First-principles data

Q: What does DFT (LDA) give for Ti3Cu2 (space group I4/mmm)?
A: The unit cell volume is 137.7 Å³ and the number of atoms in the cell is 10.

Task: estimate the DFT-r2SCAN result for hexagonal LaCO3F (space group P-62m).
Answer: unit cell volume (Z = 3) 223.8 Å³ and volume per atom 12.43 Å³

Task: estimate the DFT-r2SCAN result for monoclinic BaCaCoN2 (space group C2/m).
Answer: unit cell volume (20 atoms) 381.6 Å³

Q: What does rigid-ion Morse (force field) give for cubic stannic oxide (space group Fd-3m)?
A: The unit cell volume (Z = 8) is 695.5 Å³.

Q: What does DFT-r2SCAN give for hexagonal PbMgSe2 (space group P6_3mc)?
A: The unit cell volume (8 atoms) is 256.4 Å³.

Task: estimate the DFT-PBEsol result for orthorhombic HfNb6C2N5 (space group Imm2).
Answer: unit cell volume 303.0 Å³ and number of atoms in the cell 28

Q: What does DFT-r2SCAN give for monoclinic MgHg2Se3 (space group Cm)?
A: The unit cell volume is 340.6 Å³, the number of atoms in the cell is 12 and the volume per atom is 28.38 Å³.

Task: estimate the MACE-MPA-0 (machine-learned potential) result for TiSnO4 (space group P-4m2).
Answer: unit cell volume (6 atoms) 66.94 Å³

Q: What does r²SCAN+rVV10 give for monoclinic Ta2MoS6 (space group Cm)?
A: The unit cell volume is 341.8 Å³, the number of formula units Z is 2 and the volume per atom is 18.99 Å³.

Q: What does DFT-HSE06 give for rhombohedral Sr3LaNb3O12 (space group R3)?
A: The unit cell volume (hexagonal axes) is 758.1 Å³, the number of atoms in the cell is 57 and the volume per atom is 13.30 Å³.

Task: estimate the DFT-r2SCAN result for orthorhombic Sr4Zn (space group Cmcm).
Answer: unit cell volume (20 atoms) 942.8 Å³

Task: estimate the PET-MAD-S 1.6+D3(BJ) (machine-learned potential) result for cubic Au3NbTe4 (space group P-43m).
Answer: unit cell volume (Z = 1) 235.8 Å³